DFT results

compound	method	remark	result
tetragonal Cr5B3 (101) grown on hexagonal TaSi2 (0001)	r2SCAN+rVV10	-	work of interfacial separation 4.91 J/m^2; shortest interatomic distance across the interface 2.08 Å; Φ(Cr5B3) − Φ(TaSi2) 0.27 eV
Fm-3m GeTe(110) on I-42d ZnSnAs2(110)	r2SCAN+rVV10	-	work of interfacial separation 0.81 J/m^2; shortest interatomic distance across the interface 2.62 Å; dipole-induced potential shift at the interface 0.00 eV
Ni(111) on MoSi2(001) (molybdenum disilicide structure)	r2SCAN+rVV10	this method failed its lab check	work of separation (WoS) 4.52 J/m^2; work of adhesion (lesser of the work of separation and twice the metal surface energy) 4.52 J/m^2; contact angle θ 34 degrees
I-42d ZnGeAs2(100) on Fd-3m Si(100), fit 2	r2SCAN+rVV10	-	work of separation (WoS) 1.63 J/m^2; shortest interatomic distance across the interface 2.37 Å; dipole-induced energy shift at the interface 0.08 eV
monoclinic ZrO2 (110) grown on zircon-type NbBO4 (110)	r2SCAN+rVV10	-	work of interfacial separation 1.18 J/m^2; shortest interatomic distance across the interface 1.77 Å; dipole-induced potential shift at the interface -0.89 eV
chalcopyrite AgInTe2 (001) grown on orthorhombic SiS2 (010)	r2SCAN+rVV10	-	work of interfacial separation 0.102 J/m^2; shortest interatomic distance across the interface 3.65 Å; dipole-induced potential shift at the interface 0.0449 eV
CsCl-type NdZn (110) grown on orthorhombic TiSi (110)	r2SCAN+rVV10	-	work of interfacial separation 2.45 J/m^2; shortest interatomic distance across the interface 2.38 Å; Φ(NdZn) − Φ(TiSi) -0.619 eV
cubic LaNi2 (110) grown on trigonal Mg3Nb6O11 (11-20)	r2SCAN+rVV10	this method failed a lab check: work of separation	work of interfacial separation 2.81 J/m^2